Q: What does AMSET without the carriers' screening of phonons (r²SCAN's bands fitted to HSE06's, with spin-orbit coupling) give for CuCdAlTe<sub>3</sub> (copper cadmium aluminum telluride) (Cm)?
A: The μ<sub>n</sub> at 300 K from AMSET is 654 cm²/Vs, the AMSET power factor at 300 K and optimal electron doping is 4.5 μW/(cm K²), the AMSET thermopower at n = 10¹⁹ cm⁻³ and T = 300 K is -101 μV/K, the peak dimensionless figure of merit for electron carriers at 300 K with an assumed phonon thermal conductivity κ<sub>ph</sub> is 0.12, the electron drift mobility along the second-best axis at T = 300 K from AMSET is 641 cm²/Vs and the polar optical phonon scattering rate of electrons in the pure crystal at 300 K is 17.0 per ps.